Simulation summary

When La₂Pd₃In₅ (Cmc2₁) is calculated with r2SCAN meta-GGA, the conventional cell volume (40 atoms) is 917.2 Å³.

We ran r2SCAN+rVV10 on MnSiN₂ (P-4m2) and found that its conventional cell volume is 41.16 Å³ and its number of atoms in the cell is 4.

When Ni₁₅Al₄ (P4/mmm) is calculated with DFT (PBEsol), the conventional cell volume is 211.4 Å³ and the number of atoms in the cell is 19.

We ran r2SCAN meta-GGA on KCaIrH₆ (F-43m) and found that its conventional cell volume is 425.3 Å³ and its number of formula units Z is 4.

When KRhUSe₃ (Cmcm) is calculated with r2SCAN+rVV10, the conventional cell volume (24 atoms) is 597.8 Å³.

We ran DFT (PBE) on SmRh₃ (R-3m) and found that its conventional cell volume (hexagonal axes) is 641.9 Å³ and its number of formula units Z is 9.

We ran DFT-LDA on D022 TaAl₃ (I4/mmm) and found that its conventional cell volume is 121.9 Å³, its number of atoms in the cell is 8 and its volume per atom is 15.24 Å³.

We ran DFT (PBEsol) on Li4Cl3Br (P4/mmm) and found that its conventional cell volume is 142.8 Å³ and its number of formula units Z is 1.

When In₂PtAg (P4/mmm) is calculated with r2SCAN meta-GGA, the conventional cell volume (4 atoms) is 75.53 Å³.

When SrCl2 (P-3m1) is calculated with DFT-LDA, the conventional cell volume (Z = 1) is 86.87 Å³ and the volume per atom is 28.96 Å³.

We ran r2SCAN meta-GGA on PtAl₃ (Cmcm) and found that its conventional cell volume (16 atoms) is 269.4 Å³.

We ran rVV10 on ZrTeS₄ (P2/m) and found that its conventional cell volume (Z = 1) is 145.6 Å³.